1. C₉H₁₆DyNaO₉ in P1̄, triclinic: r2SCAN+rVV10 formation energy per atom -0.93 eV/atom
2. Ni2Pd16B3 in C2/m: r2SCAN meta-GGA formation energy per atom -0.15 eV/atom
3. LaY₂Pt₂ in P4/mbm, tetragonal: r2SCAN meta-GGA formation energy per atom -1.03 eV/atom
4. K₃Ta₂AsSe₁₁ in Cc, monoclinic: HSE06+D3 formation energy per atom -0.82 eV/atom
5. CsAgPbF₆ in P312, trigonal: r2SCAN meta-GGA formation energy per atom -2.16 eV/atom
6. C₂H₅CuO₄P in P2₁/c, monoclinic: r2SCAN+rVV10 formation energy per atom -0.88 eV/atom
7. PdZn₄ in Immm, orthorhombic: PET-OMAD-S (machine-learned potential) formation energy per atom -0.27 eV/atom
8. Mn₅Ga₂Al in I4/mmm, tetragonal: rVV10 (remark: not the ground state) formation energy per atom -0.07 eV/atom
9. InGa₃B₄Se₈ in P3m1, trigonal: MACE-MPA-0+D3(BJ) (machine-learned potential) formation energy per atom -0.17 eV/atom
10. Al2Ge4O10(O2) in P-1: r2SCAN+rVV10 formation energy per atom -2.07 eV/atom
11. WZrS₂Se₂ in P3m1, trigonal: r2SCAN+rVV10 formation energy per atom -1.04 eV/atom
12. BaAg₂GeS₄ in I4̄2m, tetragonal: HSE06 hybrid DFT formation energy per atom -0.91 eV/atom
13. Pt2CrTiO6 in Pm: r2SCAN+U formation energy per atom -1.83 eV/atom
14. Pt₃CuAg₂ in P3̄m1, trigonal: r2SCAN meta-GGA formation energy per atom -0.11 eV/atom
15. Na₃AgAu₂F₆ in C2/m, monoclinic: DFT (PBEsol) formation energy per atom -1.72 eV/atom
16. MnCdAl₂ in I4/mmm, tetragonal: MS-B86bl (remark: doubtful: it includes the strain energy of another functional's geometry) formation energy per atom -0.02 eV/atom
17. Lu₂UO₆ in P2/c, monoclinic: r2SCAN meta-GGA formation energy per atom -3.69 eV/atom
18. KSbSe₂ in P1̄, triclinic: r2SCAN+rVV10, corrected for spin-orbit coupling formation energy per atom -0.81 eV/atom
19. Al₄PAs₂Sb in I4̄, tetragonal: DFT (PBEsol) formation energy per atom -0.37 eV/atom
20. La₂Pd₂ZnCd in P3̄m1, trigonal: r2SCAN meta-GGA formation energy per atom -0.65 eV/atom
21. SrAuAs in P6̄m2, hexagonal: HSE06 hybrid DFT formation energy per atom -1.00 eV/atom
22. Tl₆TeO₆ in R3̄, rhombohedral: r2SCAN meta-GGA formation energy per atom -0.92 eV/atom
23. YNi₃P₃ in I4/mmm, tetragonal: r2SCAN meta-GGA formation energy per atom -0.86 eV/atom
24. LiPt₂Al₄ in R3̄m, rhombohedral: r2SCAN meta-GGA formation energy per atom -0.94 eV/atom